Computed values

With DFT-PBEsol, we obtain for rhombohedral WGeC<sub>2</sub> (space group R3m, #160) a single-crystal elastic constant C13 of 108.4 GPa, a single-crystal elastic constant C33 of 417.8 GPa, a single-crystal elastic constant C44 of 58.34 GPa, a ħω_p (directional average) of 3.861 eV, an unscreened plasma energy in the basal plane of 4.067 eV and an intraband plasma frequency ω<sub>p</sub> (E ∥ c) of 3.412 eV. Calculations on orthorhombic VWSi<sub>4</sub> (space group Cmmm, #65) with DFT-r2SCAN yield a mean atomic volume of 13.0 Å³/atom. Calculations on fluorite CeO<sub>2</sub> with MS2 yield a calculated band gap of 2.12 eV. Measurements on it find a band gap of 3.2 eV (approximate value). With DFT-r2SCAN, we obtain for orthorhombic U<sub>4</sub>B<sub>3</sub>C<sub>5</sub> (space group Pmm2, #25) a mean atomic volume of 11.9 Å³/atom. With PBEsol, at the excited state's structure, we obtain for triclinic Ca(PF<sub>6</sub>)F (space group P-1, #2) a Ce³⁺ 5d level depth below the CBM of 1.50 eV. With DFT-r2SCAN, we obtain for tetragonal Ba<sub>2</sub>ZrGe<sub>2</sub>O<sub>8</sub> (space group P4bm, #100) a crystallographic density D<sub>x</sub> of 4.94 g/cc, a signed distance to the hull of all other phases (positive above) of 58 meV atom⁻¹ and a cohesive energy per atom of 5.83 eV/atom. With DFT-PBEsol, we obtain for tetragonal TiCoCuAl (space group P4mm, #99) a softest optical mode frequency at q = 0 (negative if unstable) of 149.4 cm⁻¹. With vdW-DF-cx, we obtain for tetragonal ThBi<sub>4</sub>Te (space group P4/nmm, #129) a mean atomic volume of 32.5 Å³/atom.